Calculated properties

scheelite-type CaWO$_{4}$(001) with a cubic AlP(110) overlayer
functional: r2SCAN+rVV10 with HSE06 band edges
valence offset (film less substrate): 2.95 eV
conduction offset (film less substrate): -0.370 eV

orthorhombic Bi$_{2}$MoO$_{6}$(100) with a hexagonal ZnO(11$\bar{2}$0) overlayer
functional: r2SCAN+rVV10 with HSE06 band edges
valence offset (film less substrate): 0.152 eV
conduction offset (film less substrate): -0.371 eV

orthorhombic Na$_{3}$AgO$_{2}$(110) with a sulvanite-type Cu$_{3}$TaTe$_{4}$(100) overlayer
functional: r2SCAN+rVV10 with HSE06 band edges
valence offset (film less substrate): -0.38 eV
conduction offset (film less substrate): -1.04 eV

trirutile-type Bi$_{2}$MgO$_{6}$(101) with an orthorhombic Ag$_{2}$GeO$_{3}$(010) overlayer
functional: r2SCAN+rVV10 with HSE06 band edges
valence offset (film less substrate): 0.848 eV
conduction offset (film less substrate): 1.02 eV

P4/nmm CaHBr(001) on Cmc21 Sr2Nb2O7(010)
functional: r2SCAN+rVV10 with HSE06 band edges
valence offset (film less substrate): 0.542 eV
conduction offset (film less substrate): 1.64 eV

orthorhombic MgSiN$_{2}$(100) with a rhombohedral KLaO$_{2}$(0001) overlayer
functional: r2SCAN+rVV10 with HSE06 band edges
valence offset (film less substrate): 2.81 eV
conduction offset (film less substrate): 2.35 eV

C2/c Nb2O5(100) on Cmc21 Y3GaO6(110)
functional: r2SCAN+rVV10 with HSE06 band edges
valence offset (film less substrate): -1.03 eV
conduction offset (film less substrate): -2.36 eV

P42/mnm SnO2(110) on Pn-3m SiC2N4(110)
functional: r2SCAN+rVV10 with HSE06 band edges
valence offset (film less substrate): 0.56 eV
conduction offset (film less substrate): -2.15 eV